crystal  symmetry  system  functional  remark  result
ordered Ga0.5Al1.5O3  P-1  N replacing O, 2i site at (0.26, 0.51, 0.0)  hybrid DFT (HSE06)  -  zero phonon line (hole capture at charge -1) 3.19 eV; relaxation energy (hole capture at charge -1) 1.22 eV; mean phonon energy (hole capture at charge -1) 79 meV; lower bound on the Huang Rhys factor (hole capture at charge -1) 15.5; classical barrier to nonradiative capture (hole capture at charge -1) 0.79 eV; emission peak if radiative (hole capture at charge -1) 1.96 eV
Sn0.09375Ge0.90625/Si0.5Ge0.375Sn0.125 heterostructure, pseudomorphic on Ge(001)  -  -  HSE06 + spin-orbit coupling  -  electron barrier from the first layer into the second -0.100 eV; hole barrier from the first layer into the second 0.454 eV; computed first layer's gap 0.459 eV; computed second layer's gap 0.813 eV
Y2Zr3Ni2  C2/m  -  DFT (r2SCAN)  -  volume 21.8 Å³ per atom
Pt2CuIn  Fm-3m  -  HSEsol  doubtful: the cell is unstable against strain in DFT  elastic constant C11 106.3 GPa; elastic constant C12 240.6 GPa; elastic constant C44 87.16 GPa
BaBiO(AsO4)  P-1  -  DFT (r2SCAN)  -  elastic constant (C11) 57.2 GPa; elastic constant (C12) 26.4 GPa; elastic constant (C13) 22.1 GPa; elastic constant (C22) 98.8 GPa; elastic constant (C23) 16.1 GPa; elastic constant (C33) 70.4 GPa
ordered GeTe0.875Se0.125  R3m  -  r²SCAN+rVV10  -  energy above hull 37 meV/atom; cohesive energy 3.35 eV/atom; density 6.02 g/cm³; formation energy with spin-orbit coupling -0.047 eV/atom
LaTiO3  R-3c  Cl replacing O, 1 out of 18  DFT (LDA)  doubtful: it includes the strain energy of another functional's geometry  substitution energy 4.63 eV
Pd2AuAgSn4  P-3m1  [0001] axis strained uniaxially by +1%  PET-OMat-S (machine-learned potential)  -  volume 22.4 Å³ per atom
Ca2ZrSnO6  R3  -  DFT (r2SCAN)  signs depend on the cell's orientation  Pockels coefficient (r33) 3.38 pm/V; Pockels coefficient (r22) -0.53 pm/V; Pockels coefficient (r11) 0.17 pm/V; Pockels coefficient (r13) 0.11 pm/V; Pockels coefficient (r51) 0.11 pm/V; Pockels coefficient (r41) 0.00 pm/V
RbMn3AlO8  Cm  -  r²SCAN+U shifted to the HSE06 gap  -  refractive index at long wavelengths 2.32; electronic permittivity 5.40; refractive index at 589 nm 2.46; birefringence at long wavelengths 0.156; birefringence at 589 nm 0.171; Abbe number 13
MgTi2Co3  P4/mmm  -  DFT (r2SCAN)  -  site moments (Mg) -0.08 μB; site moments (Ti) -0.42 μB
film of CdF2 (111) on PrNbO4 (110), lattice match 2  -  -  r²SCAN+rVV10 with HSE06 band edges  4f levels left out  valence offset (film less substrate) -2.74 eV; conduction offset (film less substrate) -2.75 eV